{"formula": "tetragonal Au1 N1 Sc1 Zr2", "sg": "No. 123", "xc": "DFT (r2SCAN)", "ρλ figure of merit along the worst transport axis [×10⁻¹⁶ Ω m²]": 40.9}
{"formula": "hexagonal Mg1 Ni6 Sn1", "sg": "No. 187", "xc": "DFT (r2SCAN)", "ρλ figure of merit along the worst transport axis [×10⁻¹⁶ Ω m²]": 28.0}
{"formula": "orthorhombic Au1 La2 N1", "sg": "No. 62", "xc": "r²SCAN+rVV10", "ρλ figure of merit along the worst transport axis [×10⁻¹⁶ Ω m²]": 55.2}
{"formula": "monoclinic Ba2 Mg1 N4 Re1", "sg": "No. 11", "xc": "DFT (r2SCAN)", "ρλ figure of merit along the worst transport axis [×10⁻¹⁶ Ω m²]": 51.6}